IO2F (space group P212121), holes
functional: HSE06 with spin–orbit coupling
maximum power factor divided by relaxation time at 300 K: 11 ×10¹⁰ W/(m K² s)
maximum power factor divided by relaxation time at 600 K: 23 ×10¹⁰ W/(m K² s)
maximum power factor divided by relaxation time at 900 K: 30 ×10¹⁰ W/(m K² s)

monoclinic CsSi(P2O7)F (space group P2_1, #4), n-type carriers
functional: HSE06 with spin–orbit coupling
maximum power factor divided by relaxation time at 300 K: 3.0 ×10¹⁰ W/(m K² s)
maximum power factor divided by relaxation time at 600 K: 8.1 ×10¹⁰ W/(m K² s)
maximum power factor divided by relaxation time at 900 K: 14 ×10¹⁰ W/(m K² s)

2H delafossite silver aluminum oxide, holes in the valence band
functional: HSE06 with spin–orbit coupling
maximum power factor divided by relaxation time at 300 K: 58 ×10¹⁰ W/(m K² s)
maximum power factor divided by relaxation time at 600 K: 94 ×10¹⁰ W/(m K² s)
maximum power factor divided by relaxation time at 900 K: 120 ×10¹⁰ W/(m K² s)

monoclinic Er(OH)2Cl (space group P2_1/m, #11), holes in the valence band
functional: r2SCAN with spin–orbit coupling
maximum power factor divided by relaxation time at 300 K: 7.2 ×10¹⁰ W/(m K² s)
maximum power factor divided by relaxation time at 600 K: 20 ×10¹⁰ W/(m K² s)
maximum power factor divided by relaxation time at 900 K: 33 ×10¹⁰ W/(m K² s)

orthorhombic silver(I) sulfide (space group Cmcm, #63), holes in the valence band
functional: r2SCAN with spin–orbit coupling
maximum power factor divided by relaxation time at 300 K: 28 ×10¹⁰ W/(m K² s)
maximum power factor divided by relaxation time at 600 K: 68 ×10¹⁰ W/(m K² s)
maximum power factor divided by relaxation time at 900 K: 98 ×10¹⁰ W/(m K² s)

Ba2InAsS5 (space group Cmc21), electrons
functional: r2SCAN with spin–orbit coupling
maximum power factor divided by relaxation time at 300 K: 12 ×10¹⁰ W/(m K² s)
maximum power factor divided by relaxation time at 600 K: 22 ×10¹⁰ W/(m K² s)
maximum power factor divided by relaxation time at 900 K: 29 ×10¹⁰ W/(m K² s)

monoclinic Sr3Si2As4 (space group C2/c, #15), n-type carriers
functional: r2SCAN with spin–orbit coupling
maximum PF/τ at 300 K with a Seebeck coefficient of at least 100 μV/K in magnitude: 6.5 ×10¹⁰ W/(m K² s)

hexagonal beryllium difluoride (space group P6_222, #180), n-type carriers
functional: r2SCAN with spin–orbit coupling
maximum power factor divided by relaxation time at 300 K: 3.5 ×10¹⁰ W/(m K² s)
maximum power factor divided by relaxation time at 600 K: 9.6 ×10¹⁰ W/(m K² s)
maximum power factor divided by relaxation time at 900 K: 18 ×10¹⁰ W/(m K² s)